DFT results

Ca₄Cl₅F₃ [Pm] / DFT-LDA (remark: doubtful: it includes the strain energy of another functional's geometry) / energy of formation: -3.1 eV/atom
RhPtGa₄ [I4₁/amd] / r2SCAN meta-GGA / energy of formation: -0.6 eV/atom
V₀.₂₃₃Ta₀.₇₆₇B [Cmcm], random-alloy phase / r2SCAN meta-GGA / energy of formation: -0.9 eV/atom
Heusler ScNi₂In / r2SCAN meta-GGA / energy of formation: -0.5 eV/atom